Calculated properties

Formula  Method  Result
Te in a 7 µm thick Si layer doped to 6 × 10¹⁴ cm⁻³  PBE plus HSE06's difference at one k-point, with HSE06 band edges  first level above the valence edge 0.643 eV; last level's depth under the conduction edge 0.210 eV
Te–Al complex in a silicon layer with a thickness of 4 µm and a doping concentration of 1×10^15 cm^-3  VASP (PBE, full mesh)  first level above the valence edge 0.866 eV; last level's depth under the conduction edge 0.288 eV; log10 of the dark current -19.9 A/cm²